- intermetallic CoIr (P-6m2): r2SCAN mean Co Bader volume 10.3 Å^3, mean Ir Bader volume 15.5 Å^3
- Bi3CmRu4O14 (R-3m): r2SCAN mean Bi Bader volume 16.6 Å^3, average QTAIM atomic volume of Cm 16.5 Å^3, mean Ru Bader volume 11.1 Å^3, mean O Bader volume 11.8 Å^3
- Th3Pt (Cmcm): r2SCAN mean Th Bader volume 29.3 Å^3, mean Pt Bader volume 27.7 Å^3
- intermetallic Sc4ZrAl2 (R-3m): r2SCAN mean Sc Bader volume 15.4 Å^3, mean Zr Bader volume 22.7 Å^3, mean Al Bader volume 33.6 Å^3
- tantalum niobium boride Ta2NbB4 (Immm): r2SCAN mean Ta Bader volume 12.8 Å^3, mean Nb Bader volume 11.3 Å^3, mean B Bader volume 8.9 Å^3
- Ra2InO3F (P4/nmm): r2SCAN mean Ra Bader volume 27.8 Å^3, mean In Bader volume 11.9 Å^3, mean O Bader volume 14.8 Å^3, mean F Bader volume 16.8 Å^3
- intermetallic La8CoRhIr2 (P2/m): r2SCAN mean La Bader volume 31.1 Å^3, mean Co Bader volume 30.4 Å^3, mean Rh Bader volume 37.5 Å^3, mean Ir Bader volume 38.6 Å^3
- lithium cadmium protactinium sulfide LiCdPaS4 (Imma): r2SCAN mean Li Bader volume 4.1 Å^3, mean Cd Bader volume 16.8 Å^3, mean Pa Bader volume 18.7 Å^3, mean S Bader volume 31.8 Å^3
- intermetallic TiV2Mo6 (C2/m): r2SCAN mean Ti Bader volume 10.1 Å^3, mean V Bader volume 11.6 Å^3, mean Mo Bader volume 17.1 Å^3
- Sc4NiRu2 (R-3m): r2SCAN mean Sc Bader volume 11.8 Å^3, mean Ni Bader volume 18.0 Å^3, mean Ru Bader volume 30.7 Å^3
- dysprosium phosphide DyP5 (P21/m): r2SCAN mean Dy Bader volume 16.9 Å^3, mean P Bader volume 21.0 Å^3
- cerium silver chloride CeAgCl5 (C2/c): r2SCAN+rVV10 mean Ag Bader volume 20.8 Å^3, mean Ce Bader volume 17.8 Å^3, mean Cl Bader volume 31.0 Å^3
- TaAl2 (Pnma): r2SCAN mean Ta Bader volume 22.0 Å^3, mean Al Bader volume 13.0 Å^3
- KAu3Si2 (C2/m): r2SCAN mean K Bader volume 20.3 Å^3, mean Au Bader volume 28.8 Å^3, mean Si Bader volume 14.2 Å^3
- UH2Br2 (C2/m): r2SCAN+rVV10 mean U Bader volume 17.8 Å^3, mean H Bader volume 5.2 Å^3, mean Br Bader volume 30.8 Å^3
- sodium strontium rhenium oxide NaSr2ReO6 (P21/c): r2SCAN mean Na Bader volume 7.4 Å^3, mean Sr Bader volume 16.5 Å^3, mean Re Bader volume 8.4 Å^3, mean O Bader volume 14.3 Å^3
- K3Al2P3 (P21/m): r2SCAN+rVV10 mean K Bader volume 22.3 Å^3, mean Al Bader volume 6.3 Å^3, mean P Bader volume 40.6 Å^3
- lanthanum indium nitride La7In3N2 (Cmmm): r2SCAN mean La Bader volume 25.5 Å^3, mean In Bader volume 41.1 Å^3, mean N Bader volume 14.8 Å^3
- intermetallic MgPdPt (P63/mmc): r2SCAN mean Mg Bader volume 5.2 Å^3, mean Pd Bader volume 19.5 Å^3, mean Pt Bader volume 21.4 Å^3
- zirconium titanium zinc carbide Zr4Ti2Zn3C3 (C2/c): r2SCAN mean Zr Bader volume 14.5 Å^3, mean Ti Bader volume 9.9 Å^3, mean Zn Bader volume 22.4 Å^3, mean C Bader volume 14.1 Å^3
- intermetallic Ti4Rh3Cu4 (Immm): r2SCAN mean Ti Bader volume 9.7 Å^3, mean Rh Bader volume 19.0 Å^3, mean Cu Bader volume 13.9 Å^3
- intermetallic ZrNb3 (Cmcm): r2SCAN mean Zr Bader volume 16.7 Å^3, mean Nb Bader volume 20.1 Å^3
- praseodymium iron arsenide PrFe4As12 (Im-3): r2SCAN mean Pr Bader volume 18.7 Å^3, mean Fe Bader volume 11.2 Å^3, mean As Bader volume 18.6 Å^3
- Y2RhCu3 (Fmmm): r2SCAN mean Y Bader volume 15.4 Å^3, mean Rh Bader volume 24.9 Å^3, mean Cu Bader volume 18.3 Å^3
- RbAg2(CO3)2 (P-1): r2SCAN mean Rb Bader volume 27.7 Å^3, mean Ag Bader volume 20.9 Å^3, mean C Bader volume 3.1 Å^3, mean O Bader volume 15.7 Å^3
- Mg3Rh4Si (I4/mmm): r2SCAN mean Mg Bader volume 4.9 Å^3, mean Rh Bader volume 21.1 Å^3, mean Si Bader volume 11.9 Å^3
- hafnium gallium carbide Hf2GaC (R3m): r2SCAN mean Hf Bader volume 13.9 Å^3, mean Ga Bader volume 23.5 Å^3, mean C Bader volume 13.6 Å^3
- yttrium tin selenide Y2SnSe4 (Fd-3m): r2SCAN+rVV10 mean Y Bader volume 15.4 Å^3, mean Sn Bader volume 30.1 Å^3, mean Se Bader volume 38.4 Å^3
- intermetallic TaIrZn (Cmcm): r2SCAN mean Ta Bader volume 13.4 Å^3, mean Ir Bader volume 21.5 Å^3, mean Zn Bader volume 12.1 Å^3
- Ba2Ge5N8 (Pmn21): r2SCAN mean Ba Bader volume 24.5 Å^3, mean Ge Bader volume 8.9 Å^3, mean N Bader volume 15.4 Å^3
- niobium tungsten silicide Nb2WSi6 (C222): r2SCAN mean Nb Bader volume 13.3 Å^3, mean W Bader volume 15.8 Å^3, mean Si Bader volume 14.1 Å^3
- Sc3Rh7P4 (C2/m): r2SCAN mean Sc Bader volume 10.2 Å^3, mean Rh Bader volume 16.5 Å^3, mean P Bader volume 14.7 Å^3